[r2SCAN+rVV10 shifted to the HSE06 gap] YMnInSe3 [P21/m]: zero-frequency electronic refractive index = 2.70, optical permittivity ε_opt = 7.28, refractive index at a wavelength of 589 nm = 3.05, birefringence in the long-wavelength limit = 0.066, 589 nm birefringence = 0.085, direct absorption onset at α = 1 μm⁻¹ = 2.27 eV
[r2SCAN+rVV10 shifted to the HSE06 gap] Tl2PbIn2Cl6 [C2/m, #12]: zero-frequency electronic refractive index = 2.10, optical permittivity ε_opt = 4.42, refractive index at a wavelength of 589 nm = 2.22, birefringence in the long-wavelength limit = 0.077, 589 nm birefringence = 0.124, direct absorption onset at α = 1 μm⁻¹ = 3.10 eV
[r2SCAN shifted to the HSE06 gap] K2Pb2Ge2O7 [P-3, #147]: zero-frequency electronic refractive index = 1.88, optical permittivity ε_opt = 3.53, refractive index at a wavelength of 589 nm = 1.93, birefringence in the long-wavelength limit = 0.043, 589 nm birefringence = 0.057, Abbe value = 22